DFT results

| Compound | Space group | Theory | Mn²⁺ emission energy (r2SCAN+U) [eV] |
|---|---|---|---|
| Sr2CdF6 | I4/mmm | r²SCAN+U, scaled to measurement | 2.29 |
| Zn3(BO3)2 | Pnnm | r²SCAN+U, scaled to measurement | 1.81 |